DFT results

[r2SCAN + spin-orbit coupling] orthorhombic Ca3SiO (Imma) (remark: The undoped crystal's own electrons and holes change the coefficient by 10 μV/K or more up to 10¹⁸ per cm³ at 600 K and up to 10¹⁹ at 900 K, and the second set's often at heavier doping and lower temperature too. Those values hang on the gap, and on giving electrons and holes the same relaxation time. r2SCAN usually makes a gap too narrow. HSE06 gives these bands a gap of 0.58 eV): undoped conductivity over relaxation time (a, 300 K) = 0.0047 ×10¹⁸ per Ω m s, undoped conductivity over relaxation time (a, 600 K) = 0.26 ×10¹⁸ per Ω m s, undoped conductivity over relaxation time (a, 900 K) = 1.3 ×10¹⁸ per Ω m s, undoped conductivity over relaxation time (b, 300 K) = 0.0051 ×10¹⁸ per Ω m s, undoped conductivity over relaxation time (b, 600 K) = 0.28 ×10¹⁸ per Ω m s, undoped conductivity over relaxation time (b, 900 K) = 1.3 ×10¹⁸ per Ω m s
[HSE06 + spin-orbit coupling] orthorhombic TiAsTe (Immm): undoped conductivity over relaxation time (a, 300 K) = 54 ×10¹⁸ per Ω m s, undoped conductivity over relaxation time (a, 600 K) = 58 ×10¹⁸ per Ω m s, undoped conductivity over relaxation time (a, 900 K) = 64 ×10¹⁸ per Ω m s, undoped conductivity over relaxation time (b, 300 K) = 18 ×10¹⁸ per Ω m s, undoped conductivity over relaxation time (b, 600 K) = 20 ×10¹⁸ per Ω m s, undoped conductivity over relaxation time (b, 900 K) = 24 ×10¹⁸ per Ω m s
[r2SCAN + spin-orbit coupling] Be2Sn2AsP3 (C2) (remark: The undoped crystal's own electrons and holes change the coefficient by 10 μV/K or more up to 10¹⁸ per cm³ at 900 K, and the second set's often at heavier doping and lower temperature too. Those values hang on the gap, and on giving electrons and holes the same relaxation time. r2SCAN usually makes a gap too narrow. HSE06 gives these bands a gap of 1.44 eV): undoped conductivity over relaxation time (best conducting, 600 K) = 0.00029 ×10¹⁸ per Ω m s, undoped conductivity over relaxation time (best conducting, 900 K) = 0.017 ×10¹⁸ per Ω m s, undoped conductivity over relaxation time (second, 600 K) = 0.00026 ×10¹⁸ per Ω m s, undoped conductivity over relaxation time (second, 900 K) = 0.015 ×10¹⁸ per Ω m s, undoped conductivity over relaxation time (third, 600 K) = 9.9e-05 ×10¹⁸ per Ω m s, undoped conductivity over relaxation time (third, 900 K) = 0.0063 ×10¹⁸ per Ω m s
[HSE06 + spin-orbit coupling] Mg2Si2As3P (C2): undoped conductivity over relaxation time (best conducting, 900 K) = 5.5e-05 ×10¹⁸ per Ω m s, undoped conductivity over relaxation time (second, 900 K) = 5.4e-05 ×10¹⁸ per Ω m s, undoped conductivity over relaxation time (third, 900 K) = 5.4e-05 ×10¹⁸ per Ω m s
[r2SCAN + spin-orbit coupling] orthorhombic MgB2C2 (Pnnm): undoped conductivity over relaxation time (a, 900 K) = 0.00088 ×10¹⁸ per Ω m s, undoped conductivity over relaxation time (b, 900 K) = 0.00025 ×10¹⁸ per Ω m s, undoped conductivity over relaxation time (c, 900 K) = 0.00069 ×10¹⁸ per Ω m s
[r2SCAN + spin-orbit coupling] monoclinic BiSb3S6 (P21/m) (remark: The undoped crystal's own electrons and holes change the coefficient by 10 μV/K or more up to 10¹⁹ per cm³ at 900 K, and the second set's often at heavier doping and lower temperature too. Those values hang on the gap, and on giving electrons and holes the same relaxation time. r2SCAN usually makes a gap too narrow. HSE06 gives these bands a gap of 1.24 eV): undoped conductivity over relaxation time (best conducting, 600 K) = 0.0021 ×10¹⁸ per Ω m s, undoped conductivity over relaxation time (best conducting, 900 K) = 0.061 ×10¹⁸ per Ω m s, undoped conductivity over relaxation time (second, 600 K) = 0.0011 ×10¹⁸ per Ω m s, undoped conductivity over relaxation time (second, 900 K) = 0.027 ×10¹⁸ per Ω m s, undoped conductivity over relaxation time (third, 600 K) = 0.00039 ×10¹⁸ per Ω m s, undoped conductivity over relaxation time (third, 900 K) = 0.010 ×10¹⁸ per Ω m s
[r2SCAN + spin-orbit coupling] monoclinic LaPdScTe3 (P21/m) (remark: The undoped crystal's own electrons and holes change the coefficient by 10 μV/K or more up to 10²⁰ per cm³ at 300 K, up to 10²⁰ at 600 K and up to 10²⁰ at 900 K, and the second set's often at heavier doping and lower temperature too. Those values, of which some even have their sign reversed, hang on the overlap, and on giving electrons and holes the same relaxation time. r2SCAN can close a real gap. HSE06 gives these bands no gap): undoped conductivity over relaxation time (300 K) = 8.3 ×10¹⁸ per Ω m s, undoped conductivity over relaxation time (600 K) = 9.9 ×10¹⁸ per Ω m s, undoped conductivity over relaxation time (900 K) = 12 ×10¹⁸ per Ω m s
[HSE06 + spin-orbit coupling] trigonal Ge3Te2Se (P-3m1): undoped conductivity over relaxation time (900 K) = 2.5 ×10¹⁸ per Ω m s
[HSE06 + spin-orbit coupling] tetragonal BaMgSi (P4/nmm): undoped conductivity over relaxation time (a, 300 K) = 32 ×10¹⁸ per Ω m s, undoped conductivity over relaxation time (a, 600 K) = 35 ×10¹⁸ per Ω m s, undoped conductivity over relaxation time (a, 900 K) = 38 ×10¹⁸ per Ω m s, undoped conductivity over relaxation time (c, 300 K) = 10 ×10¹⁸ per Ω m s, undoped conductivity over relaxation time (c, 600 K) = 10 ×10¹⁸ per Ω m s, undoped conductivity over relaxation time (c, 900 K) = 11 ×10¹⁸ per Ω m s
[r2SCAN + spin-orbit coupling] hexagonal MoTe2 (P-6m2) (remark: The undoped crystal's own electrons and holes change the coefficient by 10 μV/K or more up to 10¹⁹ per cm³ at 900 K, and the second set's often at heavier doping and lower temperature too. Those values hang on the gap, and on giving electrons and holes the same relaxation time. r2SCAN usually makes a gap too narrow. HSE06 gives these bands a gap of 1.17 eV): undoped conductivity over relaxation time (600 K) = 0.0016 ×10¹⁸ per Ω m s, undoped conductivity over relaxation time (900 K) = 0.059 ×10¹⁸ per Ω m s
[HSE06 + spin-orbit coupling] Ti2TeSe6 (C2/m): undoped conductivity over relaxation time (300 K) = 0.0016 ×10¹⁸ per Ω m s, undoped conductivity over relaxation time (600 K) = 0.17 ×10¹⁸ per Ω m s, undoped conductivity over relaxation time (900 K) = 1.1 ×10¹⁸ per Ω m s
[r2SCAN + spin-orbit coupling] orthorhombic GeRuSe (Pmn21) (remark: The undoped crystal's own electrons and holes change the coefficient by 10 μV/K or more up to 10¹⁸ per cm³ at 600 K and up to 10²⁰ at 900 K, and the second set's often at heavier doping and lower temperature too. Those values, of which some even have their sign reversed, hang on the gap, and on giving electrons and holes the same relaxation time. r2SCAN usually makes a gap too narrow. HSE06 gives these bands a gap of 1.10 eV): undoped conductivity over relaxation time (600 K) = 0.019 ×10¹⁸ per Ω m s, undoped conductivity over relaxation time (900 K) = 0.32 ×10¹⁸ per Ω m s